Compound	Space group	System	Functional	Average phonon thermal conductivity at room temperature from Boltzmann transport with the PBEsol functional [W m⁻¹ K⁻¹]	PBEsol Boltzmann-transport lattice thermal conductivity κ_l along the lowest-κ direction at room temperature [W m⁻¹ K⁻¹]	Ratio of highest to lowest directional lattice thermal conductivity at room temperature from the Boltzmann transport equation with PBEsol	Mean frequency-normalised phonon broadening at room temperature from Boltzmann transport with the PBEsol functional [%]	Interband tunnelling share of κ_lat at room temperature (Boltzmann equation, PBEsol functional) [%]
lithium zinc aluminum selenide (LiZn2AlSe4)	No. 121	temperature: 300	Boltzmann equation in PBEsol	9.11	8.79	1.11	0.92	0.97